Calculated properties

Compound	Symmetry	Method	Result
orthorhombic Ga5Sb3Se3	Pmm2	r²SCAN-L	volume of the conventional unit cell 310.8 Å³; number of atoms in the cell 11
NaSrSn3GeAs4	R3m	r²SCAN+rVV10	cell volume (hexagonal axes) 763.8 Å³; number of formula units Z 3; volume per atom 25.46 Å³
rhombohedral Nb-V-Al-Sn compound Nb3V3AlSn	R3	optB86b-vdW	volume of the unit cell (hexagonal axes) 391.4 Å³; number of formula units Z 3
monoclinic AlGa3Sb3As	Cm	DFT (LDA)	unit cell volume 424.2 Å³; number of formula units Z 2; volume per atom 26.51 Å³
BeAg2SnTeSe3	P1	MACE-MPA-0 (machine-learned potential)	volume of the unit cell (8 atoms) 211.0 Å³
monoclinic CuWSe4 (copper tungsten selenide)	P2/m	DFT (LDA)	volume of the conventional unit cell 119.9 Å³; number of formula units Z 1
Ca4ZnCu5Al2	Amm2	DFT-PBEsol	unit cell volume (Z = 2) 428.6 Å³
orthorhombic Hf3TiO8 (hafnium titanium oxide)	Amm2	DFT-r2SCAN	unit cell volume (24 atoms) 256.6 Å³; volume per atom 10.69 Å³
W2Fe5Al3	R-3m	DFT-r2SCAN	unit cell volume (hexagonal axes) 385.2 Å³; number of formula units Z 3
cubic ZnCd3S4 (zinc cadmium sulfide)	P-43m	DFT-PBE	unit cell volume 195.9 Å³; number of atoms in the cell 8
triclinic Rb3As4OBr4Cl2F7	P1	DFT-r2SCAN	cell volume (Z = 1) 590.3 Å³
hematite (Fe2O3)	-	r²SCAN+U	conventional cell volume (hexagonal axes) 304.2 Å³; number of formula units Z 6